Simulation summary

## I8Y5 (space group C2/m, monoclinic)
r²SCAN+rVV10 results
net spin moment: 0.03 Bohr magnetons per atom

## S3SeSi2 (space group P21, monoclinic)
r²SCANh results
net spin moment: 0.00 Bohr magnetons per atom

## Fe3GaLi4O8 (space group R-3m, rhombohedral)
r²SCAN+U results
net spin moment: 0.00 Bohr magnetons per atom

## ClHZn (space group P212121, orthorhombic)
r²SCAN+rVV10 results
net spin moment: 0.00 Bohr magnetons per atom

## KNaO6Ta2 (space group R3, rhombohedral)
r2SCAN results
net spin moment: 0.00 Bohr magnetons per atom

## Ag2C6Se5Sr4 (space group P321, trigonal)
r²SCAN+rVV10 results
net spin moment: 0.00 Bohr magnetons per atom

## Co3Fe5P4 (space group Pm, monoclinic)
r2SCAN results
net spin moment: 0.80 Bohr magnetons per atom

## AcFeH8Mg2 (space group P-3m1, trigonal)
r2SCAN results
net spin moment: 0.00 Bohr magnetons per atom

## Cl6TbY (space group P-6, hexagonal)
vdW-DF-cx results
remark: 4f moments left out
net spin moment: 0.00 Bohr magnetons per atom

## Pb2STe (space group R-3m, rhombohedral)
PBE results
net spin moment: 0.00 Bohr magnetons per atom

## Cl3NaPb (space group R-3, rhombohedral)
r²SCAN+rVV10 results
net spin moment: 0.00 Bohr magnetons per atom

## VSSe (space group P-6m2), spins ferromagnetic
LDA results
net spin moment: 0.08 Bohr magnetons per atom